First-principles data

[spin-polarised G0W0@HSE06] Y2FeMoO6 [R3, #146], start: HSE06: E(lowest unoccupied d) − E_CBM (G₀W₀/HSE06) = 0.00 eV